Computed values

compound & functional & remark & computed Tauc band gap [eV] & index of refraction at 633 nm \\
\hline
a-ZrO$_2$-Sc$_2$O$_3$-HfO$_2$-Al$_2$O$_3$ (molar ratio 56.1:13.4:22:8.5) & r2SCAN with HSE06's shift & a learned potential made the glass & 5.252 & 2.093 \\
a-Ta$_2$O$_5$-TiO$_2$ (26.1 mol% TiO$_2$, balance Ta$_2$O$_5$) & r2SCAN with HSE06's shift & a learned potential made the glass & 4.438 & 2.162 \\